Crystal; Space group; Method; Electrons per atom (filled shells, Hf 5d); Band centre from the Fermi level (filled shells, Hf 5d) [eV]; Electrons per atom (filled shells, Ta 5d); Band centre from the Fermi level (filled shells, Ta 5d) [eV]; Electrons per atom (filled shells, V 3d); Band centre from the Fermi level (filled shells, V 3d) [eV]
Hf3TaV8; P3m1; DFT-r2SCAN; 3.1; -1.31; 4.0; -1.37; 4.0; -1.18